Calculated properties

Calculations on valence-band holes in monoclinic sodium carbonate with HSE06+SOC yield a thermoelectric power (TEP) at 600 K with doping of 1e+18 per cubic centimetre of 772 uV/K, a thermoelectric power (TEP) at 600 K with doping of 1e+19 per cubic centimetre of 574 uV/K, a thermoelectric power (TEP) at 600 K with doping of 1e+20 per cubic centimetre of 376 uV/K and a thermoelectric power (TEP) at 600 K with doping of 1e+21 per cubic centimetre of 185 uV/K.
With r2SCAN, we obtain for a (010)-oriented surface of yttrium dititanate (Y2Ti2O7) (#12) (Y termination above 2 O) an energy of occupied surface states above the valence band maximum of 0.25 eV and a mean in-plane tensile surface stress of -0.1 N/m.
Calculations on Ba2CrSnO6 (#139) with r2SCAN+U yield an absolute local spin moment on Cr including SOC of 1.72 μB.
With r2SCAN+rVV10, we obtain for SrCaAu2Bi2 (P-3m1) a ⟨ε2^inter⟩ (800–2500 nm) of 10.
With r2SCAN+rVV10, we obtain for C7H5NO3S (#14) a number of electrons in occupied 2p states per C atom of 2.8, a barycentre of the filled part of the C 2p band referenced to the valence band edge Ev of -4.23 eV, a number of electrons in occupied 1s states per H atom of 0.7, a barycentre of the filled part of the H 1s band referenced to the valence band edge Ev of -5.42 eV, a number of electrons in occupied 2p states per O atom of 4.7 and a barycentre of the filled part of the O 2p band referenced to the valence band edge Ev of -2.98 eV.
Calculations on Ag2ZnGa2 (#36) with r2SCAN yield an ωp of 6.12 eV, a vF,rms of 10.5 ×10⁵ m/s, a ρλ of 14.4 ×10⁻¹⁶ Ω m², a ħω_p,min of 5.45 eV, a max. plasma freq. of 6.73 eV and a ρλ product along the best axis of 12.2 ×10⁻¹⁶ Ω m².
Calculations on a Fe2PdNi6(001) slab (#12) (d_slab = 21.4 Å) with HSE06 (remark: doubtful: it includes the strain energy of another functional's geometry) yield a surface formation energy of 2.26 J/m^2.
With r2SCAN+rVV10, we obtain for a film of cubic Nb3Ge(111) on trigonal HfSe2(0001) a minimum interfacial distance of 2.63 Å and a dipole-induced potential shift at the interface of -1.35 eV.